crystal & symmetry & system & functional & remark & result \\
\hline
Sr$_2$TmTaO$_6$ & P2$_1$/c & - & r2SCAN meta-GGA & - & electron effective mass at 4° from the normal to the ab plane 0.82 m0; effective mass of electrons along the crystallographic b axis 0.94 m0; effective mass of electrons at an angle of 4° to the crystallographic a axis 1.0 m0 \\
AgHg2GaS4 & I-42m & Sr on Ag's site, in the growth that favours it most & r2SCAN with HSE06 band edges & - & formation energy for E$_F$ in the middle of the band gap 0.55 eV \\
ZrMoN2 & Pnma & (103) surface, slab: large & the study of adsorption in HSE06+D4 (starting from r2SCAN's structures) & - & HSE06+D4 adsorption energy of hydrogen -1.16 eV \\
CuMgRhF$_6$ & P4$_2$nm & - & r2SCAN+SOC & - & band gap E$_g$ including spin-orbit coupling (r2SCAN) 0.51 eV \\
CsCl-type LuPd & - & - & HSE06+D3 & - & net magnetic moment μ 0.00 μB/atom \\
Sc3ZrC2S2 & P3m1 & - & r2SCAN meta-GGA & - & electronic DOS at the Fermi energy 0.27 per eV per atom \\
magnesium carbodiimide(10-14) & R-3m & terminated by N over MgC & r2SCAN meta-GGA & - & E$_{SS}$ − E$_V$ (filled surface states) 0.75 eV; isotropic part of the surface stress tensor (positive for tension) -1.5 N/m \\
NaH$_2$SI & Pmma & - & r2SCAN+rVV10 & - & intralayer electron effective mass 0.42 m0; m*$_{DOS}$ (electrons) 0.37 m0; effective density of states in the conduction band at 300 K 5.7e+18 cm⁻³; energy difference between the first and second conduction bands 0.54 eV; hole eff. mass 1.9 m0; m$_h$* (∥ layers) 2.2 m0 \\
Rb4P3 & Cmcm & - & HSE06 hybrid DFT & - & computed energy band gap 0.79 eV \\
Cr$_2$Ni$_5$Ru & Immm & - & r2SCAN meta-GGA & - & chromium 3d occupation number per atom 5.1; DOS-weighted average of E − E$_F$ over occupied Cr 3d states -2.24 eV; nickel 3d occupation number per atom 8.8; DOS-weighted average of E − E$_F$ over occupied Ni 3d states -2.30 eV; ruthenium 4d occupation number per atom 7.3; DOS-weighted average of E − E$_F$ over occupied Ru 4d states -3.34 eV \\
Bi$_2$CuMnS$_5$ & Cmc2$_1$ & - & r2SCAN meta-GGA & - & absolute value of eQV_zz/h at the manganese nucleus 5.34 MHz; position of the highest-frequency peak in the manganese NQR spectrum 1.47 MHz \\
La$_2$Rh$_3$Bi$_2$ & I2$_1$3 & - & r2SCAN meta-GGA & - & La 5d PDOS at E$_F$ (states/eV/La atom) 0.34; La 4f PDOS at E$_F$ (states/eV/La atom) 0.042; Rh 4d PDOS at E$_F$ (states/eV/Rh atom) 0.33; Bi 6s PDOS at E$_F$ (states/eV/Bi atom) 0.018; Bi 6p PDOS at E$_F$ (states/eV/Bi atom) 0.46 \\
body-centered cubic Na(110) grown on monoclinic AlWO$_4$(20-1) & - & - & r2SCAN+rVV10 & - & minimum atom–atom distance between film and substrate 2.18 angstrom; interface dipole potential -2.62 eV \\
La$_2$Co$_2$O$_5$ & Pnma & at a temperature of 300 K & r2SCAN+U & - & cubic anharmonicity of the forces at classical thermal amplitudes as a percentage of the harmonic term 19; percentage of the inverse lifetime of heat-carrying phonons due to four-phonon collisions 7; off-diagonal contribution to lattice thermal conductivity in percent 20 \\
CaLa$_2$VO$_6$ & P2$_1$/c & - & r2SCAN+U & - & square root of the per-axis mean-square displacement (MSD) of Ca at 298 K 0.071 angstrom; square root of the per-axis mean-square displacement (MSD) of La at 298 K 0.078 angstrom; square root of the per-axis mean-square displacement (MSD) of V at 298 K 0.064 angstrom; square root of the per-axis mean-square displacement (MSD) of O at 298 K 0.090 angstrom \\
MgTaIrZn & F-43m & - & r2SCAN meta-GGA & - & energy above hull (E$_{hull}$) 98 meV atom⁻¹; cohesive energy 4.94 eV/atom; density 12.38 g cm⁻³; E$_{form}$ (SOC) -0.378 eV/atom \\
C$_7$H$_9$FO$_2$ & C2/c & - & r2SCAN+rVV10 & - & CBM effective mass 2.20 m0 \\
ordered K$_{0.5}$Na$_{0.5}$CaBr$_3$ & R3 & - & PBEsol+D3 & - & CBM effective mass 0.36 m0 \\
V$_8$Pd & I4/mmm & - & r2SCAN+SOC & - & ΔH$_f$ -0.10 eV/atom \\
ordered Y$_3$PSe$_{1.5}$S$_{0.5}$(001) & C2/m & terminated by half a layer of S over Y & r2SCAN meta-GGA & - & surface energy 1.08 J/m^2 \\
Sr$_2$CaBi$_2$ & Ibam & - & r2SCAN+rVV10 & - & Ca–Bi nearest-neighbor distance 3.15 angstrom; Sr–Bi nearest-neighbor distance 3.33 angstrom \\
CoMn2O6 & C2/m & - & HSE06 hybrid DFT & - & computed energy band gap 2.48 eV \\
ScMoO$_4$ & Pbcn & - & HSE06 hybrid DFT & - & computed smallest valence-to-conduction band separation at the same k-point 1.54 eV; computed band gap with SOC 1.33 eV \\
Cs3BSe3O12 & P21/c & - & r2SCAN meta-GGA & - & B–O nearest-neighbor distance 1.44 angstrom; Se–O nearest-neighbor distance 1.61 angstrom; Cs–O nearest-neighbor distance 3.03 angstrom \\
In$_2$SiTe$_6$(10-1) & C2/c & alternative termination & r2SCAN meta-GGA & may be polar & surface energy 0.13 J/m^2 \\
B1 magnesia & - & Ti$_{\mathrm{Mg}}$-F$_{\mathrm{O}}$ complex & HSE06 hybrid DFT & at or just beyond a band edge in HSE06 & acceptor ionization energy (0/−1) 6.83 eV; acceptor level (0/−1) below E$_c$ -0.28 eV \\
ordered HgTe$_{0.75}$Se$_{0.25}$ & Pmn2$_1$ & - & HSE06+SOC & - & 300 K conductivity-to-relaxation-time ratio (undoped) 0.47 ×10¹⁸ per Ω m s; 600 K conductivity-to-relaxation-time ratio (undoped) 1.4 ×10¹⁸ per Ω m s; 900 K conductivity-to-relaxation-time ratio (undoped) 2.5 ×10¹⁸ per Ω m s \\
C$_{18}$H$_{20}$N$_2$O$_{14}$S$_2$ & P-1 & - & r2SCAN+SOC & - & band gap E$_g$ including spin-orbit coupling (r2SCAN) 1.48 eV \\
tinaksite (K$_2$NaCa$_2$TiSi$_7$O$_{19}$(OH)) & - & - & r2SCAN meta-GGA & - & B/G 1.69; speed of longitudinal sound waves 6.53 km s⁻¹; transverse elastic wave velocity v$_t$ 3.76 km s⁻¹; average sound velocity 4.17 km s⁻¹; Θ$_D$ 529 K; minimum phonon thermal conductivity 1.4 W/m-K \\
NaAuSiH6 & P1 & - & HSE06 hybrid DFT & - & computed smallest valence-to-conduction band separation at the same k-point 4.18 eV; computed band gap with SOC 3.92 eV; computed smallest direct gap including spin–orbit coupling (SOC) 4.01 eV \\
Sr2CuO2Br & R-3m & Ce on Sr's site & DD-RSH-CAM & further charges may be stable & double donor level (+2/+1) above E$_v$ 0.80 eV; double donor level (+2/+1) below E$_c$ 4.71 eV; donor level (+1/0) above E$_v$ 4.42 eV; donor ionization energy (+1/0) 1.10 eV \\
Sr$_2$Au$_3$ & R-3m & - & r2SCAN meta-GGA & - & unscreened Drude plasma frequency ħω_p 3.86 eV; lowest-energy plasmon 7.88 eV; localised surface plasmon Q factor (−ε$_1$/ε$_2$) for 633 nm light 1.1; fraction of incident sunlight absorbed by an opaque specimen 41 %; T$_{vis}$ of a 10 nm film 57 %; hyperbolic bandwidth 0.00 eV \\